LaRuSi in P4/nmm by DFT-r2SCAN => permittivity at 633 nm (ε1) 9.2, permittivity at 633 nm (ε2) 18
full-Heusler Rh2MnSb in Fm-3m, #225 by DFT-r2SCAN => permittivity at 633 nm (ε1) 6.3, permittivity at 633 nm (ε2) 13
YAu5 in P-62m by DFT-r2SCAN => permittivity at 633 nm (ε1) -4.8, permittivity at 633 nm (ε2) 13
yttrium zinc boride (Y2ZnB2) in Cmmm, #65 by DFT-r2SCAN => permittivity at 633 nm (ε1) 5.1, permittivity at 633 nm (ε2) 12
lithium magnesium rhodium oxide (Li2MgRhO4) in P2/m, #10 by DFT-r2SCAN => permittivity at 633 nm (ε1) 3.4, permittivity at 633 nm (ε2) 2.6
SrAg2Zn2 in I4/mmm by DFT-r2SCAN => permittivity at 633 nm (ε1) -18, permittivity at 633 nm (ε2) 12
intermetallic BaZn6Ga12 in R-3m, #166 by DFT-r2SCAN => permittivity at 633 nm (ε1) -36, permittivity at 633 nm (ε2) 26
intermetallic Ba2Ag3Ga4Sn in P-4m2, #115 by DFT-r2SCAN => permittivity at 633 nm (ε1) -6.1, permittivity at 633 nm (ε2) 18
TaMnFeAl in F-43m by DFT-r2SCAN => permittivity at 633 nm (ε1) 4.5, permittivity at 633 nm (ε2) 21
intermetallic VW3Mo8 in Immm, #71 by DFT-r2SCAN => permittivity at 633 nm (ε1) 0.33, permittivity at 633 nm (ε2) 28
intermetallic TaAgAl2 in P4/mmm, #123 by DFT-r2SCAN => permittivity at 633 nm (ε1) 6.6, permittivity at 633 nm (ε2) 14
intermetallic YAg6Sn6 in Immm, #71 by DFT-r2SCAN => permittivity at 633 nm (ε1) -14, permittivity at 633 nm (ε2) 26
intermetallic CoPd2Al3 in P4/mmm, #123 by DFT-r2SCAN => permittivity at 633 nm (ε1) -4.1, permittivity at 633 nm (ε2) 6.1
Mo4AlGeC2 in P-6m2, #187 by DFT-r2SCAN => permittivity at 633 nm (ε1) -6.0, permittivity at 633 nm (ε2) 18
intermetallic Ca2ZnIn in Fm-3m, #225 by DFT-r2SCAN => permittivity at 633 nm (ε1) -4.5, permittivity at 633 nm (ε2) 12
TaBSe in R-3m, #166 by r2SCAN+rVV10 => permittivity at 633 nm (ε1) 8.5, permittivity at 633 nm (ε2) 12